Computed values

Within r²SCAN, monoclinic Cu3LiO4 (space group P2/m) is found to have a unit cell volume of 81.20 Å³, a number of formula units Z of 1 and a volume per atom of 10.15 Å³.

cubic barium tin oxide (space group Pm-3m) was studied in r²SCANh, where its unit cell volume equals 69.85 Å³ and its number of formula units Z equals 1.

HfPbGe2O8 (space group C2/m) was studied in r²SCAN-L, where its unit cell volume equals 272.9 Å³ and its number of atoms in the cell equals 24.

monoclinic PtHf2S4Te2 (space group Cm) was studied in rVV10, where its unit cell volume (18 atoms) equals 441.0 Å³.

monoclinic Sn4NiPd (space group P21/c) was studied in GGA-PBEsol, where its unit cell volume equals 248.6 Å³ and its number of formula units Z equals 2.

orthorhombic ZnNiPt2 (space group Cmmm) was studied in GGA-PBEsol, where its unit cell volume equals 106.5 Å³, its number of formula units Z equals 2 and its volume per atom equals 13.31 Å³.

Nb2CGe MAX phase (space group P63/mmc) was studied in vdW-DF-cx, where its unit cell volume equals 112.8 Å³ and its number of formula units Z equals 2.

Within r²SCAN+rVV10, hexagonal Mo2Cr2Te5 (space group P63/mmc) is found to have a unit cell volume (18 atoms) of 470.2 Å³.

hexagonal BaKP (space group P-62m) was studied in r²SCAN, where its unit cell volume equals 295.8 Å³, its number of atoms in the cell equals 9 and its volume per atom equals 32.87 Å³.

Within r²SCAN, Mg4SiGeO8 (space group P3m1) is found to have a unit cell volume of 149.1 Å³ and a number of atoms in the cell of 14.

monoclinic Co6Mn4CrVB6 (space group Pm) was studied in r²SCAN, where its unit cell volume equals 167.4 Å³ and its number of formula units Z equals 1.

cubic CdNa2Si (space group F-43m) was studied in r²SCAN, where its unit cell volume (Z = 4) equals 325.8 Å³.

Within r²SCAN, Ni (space group Fm-3m) is found to have a unit cell volume (4 atoms) of 42.12 Å³.

Within LAK, Rh7Sn (space group Fm-3m) is found to have a unit cell volume of 486.2 Å³ and a number of formula units Z of 4.

Within r²SCAN, Th3Mg2Si3 (space group P63/mcm) is found to have a unit cell volume of 389.3 Å³ and a number of formula units Z of 2.

Within r²SCAN, Rh7In (space group Fm-3m) is found to have a unit cell volume of 459.2 Å³ and a number of formula units Z of 4.